We ran r2SCAN meta-GGA on Fe₂Co₅ (C2/m, monoclinic) and found that its magnetisation is 2.26 T and its spin polarisation at Fermi level is -62 %. We ran r²SCAN+rVV10 on LiSrPuBr₆ (P3̄1c, trigonal) and found that its magnetisation is 0.20 T. We ran r2SCAN meta-GGA on Pu₂TcH₆ (Fm3̄m, cubic) and found that its magnetisation is 1.31 T and its spin polarisation at Fermi level is 100 %. When Ni5Pd7 (C2/m) is calculated with r2SCAN meta-GGA, the magnetisation is 0.49 T and the spin polarisation at Fermi level is -67 %.